Simulation summary

formula; space group; method; result
Cd4SSe2Te; #12; hybrid DFT (HSE06); "unit cell volume 378.9 Å³; number of formula units Z 2; volume per atom 23.68 Å³"
CaZn3(CO3)4; #155; DFT (r2SCAN); volume of the conventional unit cell (hexagonal axes, Z = 3) 613.8 Å³
Ca4Ir2Si; #123; DFT (r2SCAN); unit cell volume (Z = 1) 165.9 Å³
Fr4CuBr3; Cmmm; PET-MAD-S 1.6 (machine-learned potential); cell volume V (16 atoms) 782.7 Å³